Simulation summary

Nb2Co3Al (P63/mmc, #194) | MACE-MPA-0 (machine-learned potential) | cell volume V 158.4 Å³ | number of formula units Z 2
La4ZnCd2HgSi4 (C2) | DFT (PBEsol) | volume of the conventional unit cell 566.0 Å³ | number of atoms in the cell 24 | volume per atom 23.58 Å³
Hg2InAlI4 (P1, #1) | DFT-LDA | unit cell volume 276.5 Å³ | number of formula units Z 1
anglesite (PbSO4) (Pnma, #62) | r2SCAN+rVV10 | conventional cell volume 312.2 Å³ | number of formula units Z 4
Sb2Se2S (P21/m, #11) | r2SCAN meta-GGA | volume of the conventional unit cell (Z = 2) 284.5 Å³
TaVP2O10 (P4mm, #99) | optB88-vdW | unit cell volume 163.1 Å³ | number of atoms in the cell 14 | volume per atom 11.65 Å³
YHf2Co3 (P4/mmm, #123) | DFT (PBEsol) | volume of the unit cell (Z = 1) 95.94 Å³
pyrochlore Ho2Ti2O7 | r2SCAN meta-GGA | unit cell volume 1016 Å³ | number of formula units Z 8